DFT results

formula  space group  system  theory  remark  result
tetragonal chromium diantimonide  I4/mcm  -  PBEsol+DMFT  -  largest lasting moment of a d shell in the paramagnet 3.329 μB; largest instantaneous moment of a d shell 3.638 μB
monoclinic Ba2MnO3  C2/c  La atom occupying a Ba lattice site (site 2 of 2), site fraction 1/8  PBEsol+DMFT  not the ground state  largest lasting moment of a d shell in the paramagnet 4.748 μB; largest instantaneous moment of a d shell 4.775 μB
orthorhombic iron disilicide  Cmce  -  PBEsol+DMFT  -  largest lasting moment of a d shell in the paramagnet 0.044 μB; largest instantaneous moment of a d shell 1.553 μB
rhombohedral K2MnGeF6  R-3  -  PBEsol+DMFT  -  largest lasting moment of a d shell in the paramagnet 4.908 μB; largest instantaneous moment of a d shell 4.917 μB
orthorhombic W2RuAl  Cmmm  -  PBEsol+DMFT  -  largest lasting moment of a d shell in the paramagnet 0.134 μB; largest instantaneous moment of a d shell 1.526 μB; mass enhancement of the quasiparticles 1.073
tetragonal Y2HfNbSi2  P-4m2  -  PBEsol+DMFT  -  largest lasting moment of a d shell in the paramagnet 0.130 μB; largest instantaneous moment of a d shell 1.742 μB; mass enhancement of the quasiparticles 1.032
rhombohedral Fe4CoAl2  R-3m  P = 4 GPa  PBEsol+DMFT  -  largest lasting moment of a d shell in the paramagnet 1.793 μB; largest instantaneous moment of a d shell 2.315 μB
tetragonal MnFeCo2Ni4  P4mm  -  PBEsol+DMFT  -  largest lasting moment of a d shell in the paramagnet 3.417 μB; largest instantaneous moment of a d shell 3.606 μB
rhombohedral PtCoO2  R-3m  Na atom occupying a Co lattice site, site fraction 1/7  PBEsol+DMFT  -  largest lasting moment of a d shell in the paramagnet 0.006 μB; largest instantaneous moment of a d shell 1.069 μB
Ca2FeMoO6  I4/m  on the lattice of Sr2FeMoO6  PBEsol+DMFT  -  largest lasting moment of a d shell in the paramagnet 4.720 μB; largest instantaneous moment of a d shell 4.748 μB
tetragonal CuAl2Ru2  P4/m  superlattice period 1 + 1  PBEsol+DMFT  -  largest lasting moment of a d shell in the paramagnet 0.118 μB; largest instantaneous moment of a d shell 1.401 μB; mass enhancement of the quasiparticles 1.195
tetragonal ZrNbN  P4/nmm  -  PBEsol+DMFT  -  largest lasting moment of a d shell in the paramagnet 0.107 μB; largest instantaneous moment of a d shell 1.709 μB; mass enhancement of the quasiparticles 1.070